DFT results

compound & symmetry & functional & mean atomic volume [Å³ per atom] \\
\hline
BaCu3Si & R3m & DFT (PBEsol) & 18.9 \\